First-principles data

TiNbGe₄ in No. 22, -3% biaxial strain parallel to (001) by DFT-PBE → maximum distance from Nb to its first-shell neighbors 2.828 Å, (001) out-of-plane strain 1.378 %